Calculated properties

1. Mo₂Se₆W in P3m1: r2SCAN with spin–orbit coupling (remark: The undoped crystal's own electrons and holes change the coefficient by 10 μV/K or more up to 10¹⁸ per cm³ at 900 K, and the second set's often at heavier doping and lower temperature too. Those values hang on the gap, and on giving electrons and holes the same relaxation time. r2SCAN usually makes a gap too narrow. HSE06 gives these bands a gap of 1.30 eV) undoped conductivity over relaxation time (600 K) 0.00044 ×10¹⁸ per Ω m s, undoped conductivity over relaxation time (900 K) 0.021 ×10¹⁸ per Ω m s
2. indium(III) telluride in Imm2: HSE06 with spin–orbit coupling undoped conductivity over relaxation time (a, 600 K) 0.0012 ×10¹⁸ per Ω m s, undoped conductivity over relaxation time (a, 900 K) 0.039 ×10¹⁸ per Ω m s, undoped conductivity over relaxation time (b, 600 K) 0.00057 ×10¹⁸ per Ω m s, undoped conductivity over relaxation time (b, 900 K) 0.016 ×10¹⁸ per Ω m s, undoped conductivity over relaxation time (c, 600 K) 0.00080 ×10¹⁸ per Ω m s, undoped conductivity over relaxation time (c, 900 K) 0.025 ×10¹⁸ per Ω m s
3. SbS2 in C2/m: HSE06 with spin–orbit coupling undoped conductivity over relaxation time (best conducting, 900 K) 0.00062 ×10¹⁸ per Ω m s, undoped conductivity over relaxation time (second, 900 K) 0.00039 ×10¹⁸ per Ω m s, undoped conductivity over relaxation time (third, 900 K) 5.6e-05 ×10¹⁸ per Ω m s
4. Se₂Sr in I4/mcm: HSE06 with spin–orbit coupling undoped conductivity over relaxation time (a, 900 K) 0.0019 ×10¹⁸ per Ω m s, undoped conductivity over relaxation time (c, 900 K) 0.00027 ×10¹⁸ per Ω m s
5. OSZn₂ in I-42d: r2SCAN with spin–orbit coupling undoped conductivity over relaxation time (900 K) 0.00017 ×10¹⁸ per Ω m s
6. Bi₂Hf₃Pt₄Sb₂ in I-42m: HSE06 with spin–orbit coupling undoped conductivity over relaxation time (600 K) 0.0058 ×10¹⁸ per Ω m s, undoped conductivity over relaxation time (900 K) 0.11 ×10¹⁸ per Ω m s
7. B1 cadmium selenide: HSE06 with spin–orbit coupling undoped conductivity over relaxation time (300 K) 0.026 ×10¹⁸ per Ω m s, undoped conductivity over relaxation time (600 K) 1.2 ×10¹⁸ per Ω m s, undoped conductivity over relaxation time (900 K) 5.3 ×10¹⁸ per Ω m s
8. BiPSnSr₂ in P2₁/m: HSE06 with spin–orbit coupling undoped conductivity over relaxation time (best conducting, 300 K) 0.0011 ×10¹⁸ per Ω m s, undoped conductivity over relaxation time (best conducting, 600 K) 0.16 ×10¹⁸ per Ω m s, undoped conductivity over relaxation time (best conducting, 900 K) 1.1 ×10¹⁸ per Ω m s, undoped conductivity over relaxation time (second, 300 K) 0.00041 ×10¹⁸ per Ω m s, undoped conductivity over relaxation time (second, 600 K) 0.061 ×10¹⁸ per Ω m s, undoped conductivity over relaxation time (second, 900 K) 0.41 ×10¹⁸ per Ω m s
9. Ag2CuPSe4 in I-4: r2SCAN with spin–orbit coupling (remark: The undoped crystal's own electrons and holes change the coefficient by 10 μV/K or more up to 10¹⁸ per cm³ at 600 K and up to 10¹⁹ at 900 K, and the second set's often at heavier doping and lower temperature too. Those values, of which some even have their sign reversed, hang on the gap, and on giving electrons and holes the same relaxation time. r2SCAN usually makes a gap too narrow. HSE06 gives these bands a gap of 1.22 eV) undoped conductivity over relaxation time (a, 600 K) 0.025 ×10¹⁸ per Ω m s, undoped conductivity over relaxation time (a, 900 K) 0.30 ×10¹⁸ per Ω m s, undoped conductivity over relaxation time (c, 600 K) 0.025 ×10¹⁸ per Ω m s, undoped conductivity over relaxation time (c, 900 K) 0.29 ×10¹⁸ per Ω m s
10. Cd₂GeP₄ in Pnma: r2SCAN with spin–orbit coupling (remark: The undoped crystal's own electrons and holes change the coefficient by 10 μV/K or more up to 10¹⁸ per cm³ at 900 K, and the second set's often at heavier doping and lower temperature too. Those values hang on the gap, and on giving electrons and holes the same relaxation time. r2SCAN usually makes a gap too narrow. HSE06 gives these bands a gap of 1.26 eV) undoped conductivity over relaxation time (600 K) 0.0017 ×10¹⁸ per Ω m s, undoped conductivity over relaxation time (900 K) 0.051 ×10¹⁸ per Ω m s
11. As₄Ni₂Pd₂Ti₂Zr in Pm: r2SCAN with spin–orbit coupling (remark: The undoped crystal's own electrons and holes change the coefficient by 10 μV/K or more up to 10²⁰ per cm³ at 300 K, up to 10²¹ at 600 K and up to 10²¹ at 900 K, and the second set's often at heavier doping and lower temperature too. Those values, of which some even have their sign reversed, hang on the overlap, and on giving electrons and holes the same relaxation time. r2SCAN can close a real gap) undoped conductivity over relaxation time (best conducting, 300 K) 25 ×10¹⁸ per Ω m s, undoped conductivity over relaxation time (best conducting, 600 K) 31 ×10¹⁸ per Ω m s, undoped conductivity over relaxation time (best conducting, 900 K) 37 ×10¹⁸ per Ω m s, undoped conductivity over relaxation time (second, 300 K) 18 ×10¹⁸ per Ω m s, undoped conductivity over relaxation time (second, 600 K) 24 ×10¹⁸ per Ω m s, undoped conductivity over relaxation time (second, 900 K) 29 ×10¹⁸ per Ω m s
12. Ag₂BaCaP₂ in P-3m1: r2SCAN with spin–orbit coupling (remark: The undoped crystal's own electrons and holes change the coefficient by 10 μV/K or more up to 10¹⁹ per cm³ at 600 K and up to 10¹⁹ at 900 K, and the second set's often at heavier doping and lower temperature too. Those values hang on the gap, and on giving electrons and holes the same relaxation time. r2SCAN usually makes a gap too narrow. HSE06 gives these bands a gap of 0.55 eV) undoped conductivity over relaxation time (300 K) 0.019 ×10¹⁸ per Ω m s, undoped conductivity over relaxation time (600 K) 0.65 ×10¹⁸ per Ω m s, undoped conductivity over relaxation time (900 K) 2.6 ×10¹⁸ per Ω m s
13. RbAuBr3 in C2/m: HSE06 with spin–orbit coupling undoped conductivity over relaxation time (best conducting, 600 K) 0.013 ×10¹⁸ per Ω m s, undoped conductivity over relaxation time (best conducting, 900 K) 0.26 ×10¹⁸ per Ω m s, undoped conductivity over relaxation time (second, 600 K) 0.0093 ×10¹⁸ per Ω m s, undoped conductivity over relaxation time (second, 900 K) 0.17 ×10¹⁸ per Ω m s, undoped conductivity over relaxation time (third, 600 K) 0.00065 ×10¹⁸ per Ω m s, undoped conductivity over relaxation time (third, 900 K) 0.012 ×10¹⁸ per Ω m s
14. FSbSe₂Sr in P4/nmm: HSE06 with spin–orbit coupling undoped conductivity over relaxation time (a, 300 K) 4.3 ×10¹⁸ per Ω m s, undoped conductivity over relaxation time (a, 600 K) 12 ×10¹⁸ per Ω m s, undoped conductivity over relaxation time (a, 900 K) 20 ×10¹⁸ per Ω m s
15. alpha-titanium nitride iodide: HSE06 with spin–orbit coupling undoped conductivity over relaxation time (c, 300 K) 3.5e-05 ×10¹⁸ per Ω m s, undoped conductivity over relaxation time (c, 600 K) 0.0077 ×10¹⁸ per Ω m s, undoped conductivity over relaxation time (c, 900 K) 0.051 ×10¹⁸ per Ω m s
16. half-Heusler yttrium platinum antimonide: HSE06 with spin–orbit coupling undoped conductivity over relaxation time (300 K) 1.3e-05 ×10¹⁸ per Ω m s, undoped conductivity over relaxation time (600 K) 0.018 ×10¹⁸ per Ω m s, undoped conductivity over relaxation time (900 K) 0.26 ×10¹⁸ per Ω m s